First-principles data

formula; symmetry; theory; result
monoclinic Co2O5P; #15; r2SCAN+U; "volume of the unit cell 346.6 Å³; number of atoms in the cell 32"
monoclinic Gd4N2S3; #12; r²SCAN; "unit cell volume 394.7 Å³; number of atoms in the cell 18"
tetragonal SnHgCuAgTe4; #82; r2SCANh; volume of the unit cell (16 atoms) 509.8 Å³
Co2PdTa4Se12; C2/m; r2SCAN+rVV10; volume of the unit cell (38 atoms) 812.8 Å³